[N12] SrN3Cl (P21/m): G_VRH = 22.74 GPa, Young's modulus (Voigt–Reuss–Hill average) = 57.86 GPa, highest zone-center phonon frequency of the computed cell = 2331 cm^-1, isotropic Poisson ratio (VRH) = 0.273, polycrystalline longitudinal sound velocity = 4.716 km s⁻¹, shear sound speed (polycrystalline) = 2.637 km s⁻¹
[DFT (PBEsol)] YCuHfS4 (Imma): G_VRH = 34.22 GPa, Young's modulus (Voigt–Reuss–Hill average) = 90.02 GPa, isotropic Poisson ratio (VRH) = 0.316, polycrystalline longitudinal sound velocity = 4.919 km s⁻¹, shear sound speed (polycrystalline) = 2.554 km s⁻¹, Θ_D (elastic) = 309.6 K
[MACE-MPA-0+D3(BJ) (machine-learned potential)] Al6TeSe2S3 (P3m1): G_VRH = 16.81 GPa, Young's modulus (Voigt–Reuss–Hill average) = 43.10 GPa, C11 = 76.13 GPa, C12 = 25.38 GPa, C13 = 17.41 GPa, C33 = 40.56 GPa
[PET-MAD-S 1.6 (machine-learned potential)] Hf4C3N (P4/mmm): G_VRH = 173.1 GPa, Young's modulus (Voigt–Reuss–Hill average) = 412.3 GPa, C11 = 442.8 GPa, C12 = 151.1 GPa, C13 = 77.69 GPa, C33 = 503.5 GPa
[PET-OMat-S (machine-learned potential)] La3Ru2Sn3 (C2/m): G_VRH = 33.56 GPa, Young's modulus (Voigt–Reuss–Hill average) = 86.15 GPa, isotropic Poisson ratio (VRH) = 0.284, polycrystalline longitudinal sound velocity = 3.802 km s⁻¹, shear sound speed (polycrystalline) = 2.090 km s⁻¹, Θ_D (elastic) = 233.1 K
[PET-OMat-S (machine-learned potential)] Mn2IrGe (P4/mmm): G_VRH = 70.78 GPa, Young's modulus (Voigt–Reuss–Hill average) = 181.9 GPa, C11 = 194.0 GPa, C12 = 115.6 GPa, C13 = 100.0 GPa, C33 = 255.5 GPa
[PET-OMat-S (machine-learned potential)] TiGaAl (I41/amd): G_VRH = 69.40 GPa, Young's modulus (Voigt–Reuss–Hill average) = 169.9 GPa, C11 = 179.2 GPa, C12 = 62.57 GPa, C13 = 62.15 GPa, C33 = 190.9 GPa
[DFT (PBEsol)] NaGaAsH (P3m1): G_VRH = 23.74 GPa, Young's modulus (Voigt–Reuss–Hill average) = 57.95 GPa, C11 = 102.7 GPa, C12 = 30.38 GPa, C13 = 15.13 GPa